{"compound": "NaCd2GaSe4", "space_group": "I-42m", "method": "PET-MAD-S 1.6 (machine-learned potential)", "unit-cell volume [Å³]": 445.1, "number of atoms in the cell": 16, "volume per atom [Å³]": 27.82}
{"compound": "FrAg4Br5", "space_group": "Immm", "method": "r2SCAN", "unit-cell volume (Z = 2) [Å³]": 592.9, "volume per atom [Å³]": 29.64}
{"compound": "KIrTe2", "space_group": "P-3m1", "method": "SG4", "unit-cell volume [Å³]": 110.5, "number of formula units Z": 1, "volume per atom [Å³]": 27.62}
{"compound": "BaAs2Sb", "space_group": "C2/m", "method": "PBEsol", "unit-cell volume [Å³]": 468.8, "number of formula units Z": 4, "volume per atom [Å³]": 29.30}
{"compound": "Sc2InN3", "space_group": "P-3m1", "method": "PET-OMAD-S (machine-learned potential)", "unit-cell volume (6 atoms) [Å³]": 69.67, "volume per atom [Å³]": 11.61}
{"compound": "Ti2InN", "space_group": "R3m", "method": "optPBE-vdW", "unit-cell volume (hexagonal axes) [Å³]": 175.9, "number of formula units Z": 3}
{"compound": "zinc blende beryllium monoxide", "method": "RPBE", "unit-cell volume [Å³]": 58.30, "number of formula units Z": 4}
{"compound": "ZnMg3O4", "space_group": "P4mm", "method": "PBE+D3(BJ)", "unit-cell volume [Å³]": 116.0, "number of formula units Z": 1}
{"compound": "RhPt5", "space_group": "Cmmm", "method": "PET-OMat-S (machine-learned potential)", "unit-cell volume (12 atoms) [Å³]": 184.3, "volume per atom [Å³]": 15.36}
{"compound": "tantalum(IV) oxide", "space_group": "P2_1/c", "method": "r2SCAN", "unit-cell volume [Å³]": 140.0, "number of formula units Z": 4}
{"compound": "RuNi4Ga5", "space_group": "P4/mmm", "method": "r2SCAN", "unit-cell volume [Å³]": 122.8, "number of atoms in the cell": 10, "volume per atom [Å³]": 12.28}
{"compound": "Zr2Nb2Pd", "space_group": "I4/mmm", "method": "PBEsol", "unit-cell volume (10 atoms) [Å³]": 184.7}
{"compound": "CsPbFBr2", "space_group": "P4/mmm", "method": "PBE", "unit-cell volume (Z = 1) [Å³]": 180.2}
{"compound": "chalcopyrite BeGeAs2", "method": "PBEsol+D3(BJ)", "unit-cell volume [Å³]": 305.9, "number of atoms in the cell": 16}
{"compound": "TiVF6", "space_group": "P2_1/c", "method": "r²SCAN+U", "unit-cell volume (16 atoms) [Å³]": 225.9}
{"compound": "Cd2Te3I2Br2", "space_group": "P2_1/m", "method": "r²SCAN+D4", "unit-cell volume [Å³]": 615.4, "number of formula units Z": 2}
{"compound": "Ga2Mg3Bi3", "space_group": "Fmmm", "method": "PET-MAD-S 1.6 (machine-learned potential)", "unit-cell volume (Z = 4) [Å³]": 789.0, "volume per atom [Å³]": 24.66}
{"compound": "Au2ZnHfS4", "space_group": "I-42m", "method": "WC", "unit-cell volume (Z = 2) [Å³]": 353.3}
{"compound": "CsMgRhCl6", "space_group": "P312", "method": "r2SCAN", "unit-cell volume [Å³]": 271.5, "number of atoms in the cell": 9}
{"compound": "NbRuAl2", "space_group": "I-4m2", "method": "PET-OMat-S (machine-learned potential)", "unit-cell volume [Å³]": 123.0, "number of formula units Z": 2}
{"compound": "KNa4Br5", "space_group": "R-3m", "method": "PBEsol", "unit-cell volume (hexagonal axes, 30 atoms) [Å³]": 830.6}
{"compound": "double perovskite lanthanum magnesium titanate", "method": "r2SCAN", "unit-cell volume (20 atoms) [Å³]": 244.2}
{"compound": "SnPb", "space_group": "I-4m2", "method": "HSE06", "unit-cell volume (Z = 2) [Å³]": 118.6}
{"compound": "rhombohedral silver tantalate", "space_group": "R3c", "method": "PBE", "unit-cell volume (hexagonal axes) [Å³]": 373.8, "number of atoms in the cell": 30, "volume per atom [Å³]": 12.46}
{"compound": "CaCd2ZnS4", "space_group": "Pc", "method": "r2SCAN", "unit-cell volume [Å³]": 400.3, "number of formula units Z": 2, "volume per atom [Å³]": 25.02}
{"compound": "karrooite (MgTi2O5)", "space_group": "Cmcm", "method": "MACE-MPA-0+D3(BJ) (machine-learned potential)", "unit-cell volume (32 atoms) [Å³]": 367.3, "volume per atom [Å³]": 11.48}
{"compound": "CuInSbS4", "space_group": "Imma", "method": "r2SCAN", "unit-cell volume [Å³]": 596.0, "number of formula units Z": 4}
{"compound": "KNaTa2O6", "space_group": "R3", "method": "r²SCAN+rVV10", "unit-cell volume (hexagonal axes) [Å³]": 371.1, "number of atoms in the cell": 30}
{"compound": "C8H18Cu2I2N2", "space_group": "P2_1/c", "method": "r²SCAN+rVV10", "unit-cell volume (64 atoms) [Å³]": 676.5}
{"compound": "Ge3C5", "space_group": "P1", "method": "MACE-MPA-0 (machine-learned potential)", "unit-cell volume [Å³]": 95.17, "number of atoms in the cell": 8}
{"compound": "PdAuInSb", "space_group": "P3m1", "method": "PBEsol", "unit-cell volume [Å³]": 83.80, "number of formula units Z": 1}
{"compound": "ZrNb3Si2", "space_group": "Fmm2", "method": "MACE-MPA-0 (machine-learned potential)", "unit-cell volume (Z = 4) [Å³]": 409.5}